compound; space group; functional; remark; result
hexagonal perovskite Nb4Ba5O15; -; r2SCAN meta-GGA; -; magnetic moment 0.00 μB per formula unit
Cu4Co; R-3m; MS2; -; total magnetic moment 1.79 μB/formula unit
NiRuFe2; P4/mmm; DFT (PBE); "not the ground state; doubtful"; total spin moment 6.35 μB/formula unit
Mn2Co3Ge; P-3m1; GAM; -; net magnetic moment 9.41 μB per formula unit
NbMn2B4; Immm; DFT (PBEsol); -; net magnetic moment 3.83 μB per formula unit
NbCrRa2O6; Fm-3m; r2SCAN+U; -; total spin moment per formula unit 0.00 μB
InTlF6; R-3; r2SCAN+rVV10; -; total spin moment 0.00 μB per formula unit
Pd2SeI2; I-4m2; r2SCAN+rVV10; -; net magnetic moment per f.u. 0.00 Bohr magnetons
TmCr(BO3)2; R-3; r2SCAN+U; "4f moments left out; the magnetic order is undecided"; total spin moment per formula unit 3.0 μB
Pb2ZnCdSb4; I-4; r2SCAN+rVV10; -; net moment 0.00 μB/formula unit
InMnLa2S5; Cmc21; r2SCAN meta-GGA; -; net magnetic moment 0.00 μB per formula unit
MgKBr3; R-3; r2SCAN meta-GGA; -; net magnetic moment 0.00 μB/formula unit